Compound, Symmetry, System, Method, Remark, Result
Ti3GeO8, C222, -, r2SCAN, -, largest linear electro-optic coefficient 6.55 pm/V; (n³r)_max 82.3 pm/V; maximum electro-optic figure of merit n³r/ε (ε along the field) 2.88 pm/V
Ca2PdPtZn, Imm2, -, r2SCAN, -, average QTAIM charge of Ca 1.36 e; average QTAIM charge of Pd -1.11 e; average QTAIM charge of Pt -1.57 e; average QTAIM charge of Zn -0.04 e
trigonal La-Mg-Ga-Al compound LaMgGa₂Al₂, P3̄m1, -, r2SCAN, -, reflectance dip wavelength 470 nm; reflectivity at the dip 57 %
zinc-blende MnN, F-43m, -, BEEF-vdW, without LO-TO splitting, highest phonon wavenumber at q = 0 (without LO–TO splitting) 498 cm^-1
monoclinic La-Cu-In compound La₃CuIn₃, C2/m, -, r2SCAN, -, electric field gradient (EFG) V_zz at copper nuclei 2.79 ×10²¹ V/m²; copper electric field gradient (EFG) asymmetry parameter 0.20; magnitude of C_Q(Cu) 14.8 MHz; highest ν_NQR(Cu) 7.46 MHz
cubic Tb-Mg compound TbMg, Pm3̄m, -, r2SCAN, -, formation energy per atom -0.11 eV per atom
Os3Ge4P3, Im-3m, temperature: 300, "Boltzmann equation in PET-MAD, on a structure that the potential relaxed and DFT didn't", -, "mean LTC at 300 K (phonon Boltzmann equation, machine-learned force field) 7.87 W m⁻¹ K⁻¹; phonon thermal conductivity in the direction of highest conductivity at 300 K from Boltzmann transport calculations with an ML potential 7.87 W m⁻¹ K⁻¹; phonon thermal conductivity κ_ph in the direction where it is lowest, from the Boltzmann equation with an ML potential at 300 K 7.87 W m⁻¹ K⁻¹; lattice thermal conductivity anisotropy ratio κ_max/κ_min at 300 K (BTE, machine-learned potential) 1.00; Tr(κ_L)/3 of the isotope-pure crystal at 300 K from the phonon Boltzmann equation with an ML interatomic potential 8.07 W m⁻¹ K⁻¹; average phonon linewidth as a percentage of frequency at 300 K from a BTE calculation with a machine learning potential (MLP) 0.81 %"
orthorhombic strontium cadmium phosphide (Sr₂CdP₂), Cmc2₁, -, r2SCAN+rVV10 shifted to the HSE06 gap, -, "n (E ∥ a, λ = 589 nm) 3.28; n (E ∥ b, λ = 589 nm) 3.39; RI at 589 nm (along c) 3.36"